1. CaLaGa₂ (space group Amm2): DFT (r2SCAN) real dielectric function ε1(633 nm) 3.0, dielectric loss factor ε″ at 633 nm wavelength 19
2. La₃Ni₂In₃ (space group C2/m): DFT (r2SCAN) real dielectric function ε1(633 nm) -1.6, dielectric loss factor ε″ at 633 nm wavelength 21
3. La₂Cu₂AsO₂Te (space group P4mm): DFT (r2SCAN) real dielectric function ε1(633 nm) 6.7, dielectric loss factor ε″ at 633 nm wavelength 0.87
4. Y₃Sc (space group P6₃/mmc): DFT (r2SCAN) real dielectric function ε1(633 nm) -0.02, dielectric loss factor ε″ at 633 nm wavelength 20
5. Mg4Rh2Ag (space group R-3m): DFT (r2SCAN) real dielectric function ε1(633 nm) -11, dielectric loss factor ε″ at 633 nm wavelength 14
6. WRh₂ (space group Pnma): DFT (r2SCAN) real dielectric function ε1(633 nm) 9.6, dielectric loss factor ε″ at 633 nm wavelength 40
7. Ca2Rh3Ir2B4 (space group Fmmm): DFT (r2SCAN) real dielectric function ε1(633 nm) 2.9, dielectric loss factor ε″ at 633 nm wavelength 19
8. V5Cr4Pd (space group P4/mmm): DFT (r2SCAN) real dielectric function ε1(633 nm) 13, dielectric loss factor ε″ at 633 nm wavelength 22
9. ZrTaGa (space group Fmmm): DFT (r2SCAN) real dielectric function ε1(633 nm) 3.4, dielectric loss factor ε″ at 633 nm wavelength 21
10. CaY₅Sb₆ (space group C2/m): r²SCAN+rVV10 real dielectric function ε1(633 nm) 5.2, dielectric loss factor ε″ at 633 nm wavelength 8.7
11. Sc₄Ga₅Si₂ (space group P2/m): DFT (r2SCAN) real dielectric function ε1(633 nm) 2.1, dielectric loss factor ε″ at 633 nm wavelength 21
12. Rh₂MnSi (space group P4/mmm): DFT (r2SCAN) real dielectric function ε1(633 nm) 3.7, dielectric loss factor ε″ at 633 nm wavelength 30
13. Fe2GeSi (space group P4/mmm): DFT (r2SCAN) real dielectric function ε1(633 nm) 9.6, dielectric loss factor ε″ at 633 nm wavelength 27
14. HgSbAs (space group P3m1): r²SCAN+rVV10 real dielectric function ε1(633 nm) 6.7, dielectric loss factor ε″ at 633 nm wavelength 43
15. SrMgGe₃ (space group Cmcm): DFT (r2SCAN) real dielectric function ε1(633 nm) 5.7, dielectric loss factor ε″ at 633 nm wavelength 12
16. Sc₂Pt₉Au (space group P4/mmm): DFT (r2SCAN) real dielectric function ε1(633 nm) 7.2, dielectric loss factor ε″ at 633 nm wavelength 31
17. WFeRuIr (space group Pmmm): DFT (r2SCAN) real dielectric function ε1(633 nm) 2.0, dielectric loss factor ε″ at 633 nm wavelength 40